First-principles data

Crystal & Symmetry & Functional & Remark & Result \\
\hline
Ru3Cu2Al5 & P4/mmm & HISS & - & unit cell volume (Z = 1) 131.3 Å³ \\
C3 S8 & P1̄, No. 2 & LDA & - & cell volume 402.7 Å³; number of formula units Z 2 \\
La2CuOsSi6 & Amm2 & PET-OMAD-S (machine-learned potential) & - & unit cell volume (Z = 2) 348.6 Å³; volume per atom 17.43 Å³ \\
barium polonide & Fm3̄m, No. 225 & HSE06 & - & volume of the conventional unit cell 370.1 Å³; number of formula units Z 4 \\
RhSb3 & Im-3 & SCAN & - & unit-cell volume 792.3 Å³; number of atoms in the cell 32; volume per atom 24.76 Å³ \\
Ca2VO4 & I4/mmm & r²SCAN & - & cell volume (14 atoms) 165.6 Å³ \\
C₉H₁₂N₄O₄S & P1̄, No. 2 & r2SCAN+rVV10 & - & cell volume V 576.6 Å³; number of atoms in the cell 60; volume per atom 9.610 Å³ \\
Cd2GeSiP4 & I-4 & HSE06+D3 & - & unit cell volume 336.6 Å³; number of atoms in the cell 16; volume per atom 21.04 Å³ \\
ZIS & P6₃mc, No. 186 & vdW-DF & - & cell volume V (Z = 2) 350.3 Å³ \\
C2 Cr2 Mn5 Ti10 & I4/mmm, No. 139 & r²SCAN & - & volume of the conventional unit cell (Z = 2) 515.7 Å³; volume per atom 13.57 Å³ \\
Ge3 N8 Si1 Sn1 Zr1 & Pm, No. 6 & PET-OMat-S (machine-learned potential) & - & conventional cell volume 192.4 Å³; number of formula units Z 1; volume per atom 13.74 Å³ \\
Au5 Sn1 & P2/m, No. 10 & HSE06 & doubtful & unit-cell volume 110.6 Å³; number of atoms in the cell 6; volume per atom 18.43 Å³ \\
C2 Mo1 Si1 & P3m1, No. 156 & r²SCAN & - & unit-cell volume 92.45 Å³; number of formula units Z 2 \\
O4 P1 Ta1 & Cmmm, No. 65 & PBEsol & - & unit cell volume (12 atoms) 113.7 Å³ \\
Fe5 Mn1 Ni6 & C2/m, No. 12 & MEAM (force field) & - & unit cell volume 276.9 Å³; number of formula units Z 2; volume per atom 11.54 Å³ \\
niobium arsenide & I4₁md, No. 109 & AM05 & - & volume of the conventional unit cell (Z = 4) 137.0 Å³ \\